First-principles data

magnesium mercury telluride (MgHgTe2) [R-3m, rhombohedral] by r2SCAN+rVV10 → unit-cell volume (hexagonal axes) 421.7 Å³, number of formula units Z 3
Co-Ni compound CoNi3 [I4/mmm, tetragonal] by DFT (LDA) → unit cell volume 80.26 Å³, number of atoms in the cell 8
CaInSiH [P3m1, trigonal] by DFT-PBEsol → unit-cell volume 76.47 Å³, number of formula units Z 1, volume per atom 19.12 Å³
Pd-Ni-Tl compound PdNi2Tl [P4/mmm, tetragonal] by MACE-MPA-0 (machine-learned potential) → unit cell volume (Z = 1) 59.43 Å³
Sr-Ni compound SrNi [P63/mmc, hexagonal] by DFT-r2SCAN → unit-cell volume 102.6 Å³, number of formula units Z 2
SnPtS2Se2 [C2/m, monoclinic] by PBE+D3(BJ) → cell volume V 254.8 Å³, number of atoms in the cell 12, volume per atom 21.24 Å³
ordered BSe0.5S0.5 [P2/m, monoclinic] by HSE06+D3 → unit cell volume 114.3 Å³, number of atoms in the cell 8
La-Ti-Rh compound LaTi2Rh2 [I4/mmm, tetragonal] by DFT-r2SCAN → cell volume (Z = 2) 199.3 Å³
lanthanum iron ruthenium phosphide (LaFeRuP2) [I-4m2, tetragonal] by DFT-r2SCAN → volume of the unit cell (Z = 2) 169.9 Å³
C15 HfZn2 [Fd-3m, cubic] by revPBE → volume of the conventional unit cell 405.9 Å³, number of formula units Z 8
sodium indium gallium iodide (NaInGa2I4) [P2/m, monoclinic] by r2SCAN+rVV10 → cell volume V (Z = 1) 286.8 Å³, volume per atom 35.85 Å³
Zn2MnSbO6 [P21/m, monoclinic] by r2SCAN+U → unit cell volume (20 atoms) 209.0 Å³
W3ReSe8 [P-6m2] by PBE+D3(BJ) → volume of the unit cell 236.6 Å³, number of atoms in the cell 12
WGeSi2O8 [Pm, monoclinic] by DFT-PBE → unit cell volume (12 atoms) 111.2 Å³
ScHfIr2 [C2/m] by DFT-r2SCAN → cell volume V 135.9 Å³, number of formula units Z 2
hafnium selenide (HfSe2) [P63/mmc, hexagonal] by DFT (LDA) → unit cell volume (Z = 2) 139.8 Å³